MgRh2Sb in P4/mmm by r2SCAN => absorption cross section per unit volume of a small sphere in water from 400 to 700 nm 17 μm²/μm³, absorption cross section per unit volume of a small sphere in water from 700 to 1350 nm 6.1 μm²/μm³
tetragonal Sn<sub>3</sub>GaIr<sub>4</sub>La<sub>2</sub> in P-4m2 by r2SCAN => occupation n_5p per Sn atom 2.6, normalized first moment of the occupied Sn 5p projected density of states about E<sub>F</sub> -3.50 eV
Ba2In2O5 in P4/mmm, electrons by r2SCAN+SOC (remark: The undoped crystal's own electrons and holes change the coefficient by 10 μV/K or more up to 10¹⁸ per cm³ at 900 K, and the second set's often at heavier doping and lower temperature too. Those values hang on the gap, and on giving electrons and holes the same relaxation time. r2SCAN usually makes a gap too narrow. HSE06 gives these bands a gap of 1.45 eV) => thermopower at 900 K for a doping level of 1e+18 cm⁻³ -338 μV/K, thermopower at 900 K for a doping level of 1e+19 cm⁻³ -257 μV/K, thermopower at 900 K for a doping level of 1e+20 cm⁻³ -101 μV/K
cubic ordered Hg<sub>0.25</sub>Cd<sub>0.75</sub>Te in P-43m, vacant cadmium site by HSE06 => (0/2+) transition level above the valence band 0.10 eV, (0/2+) transition level below the conduction band 1.02 eV, (2-/0) transition level above the valence band 0.51 eV, (2-/0) transition level below the conduction band 0.61 eV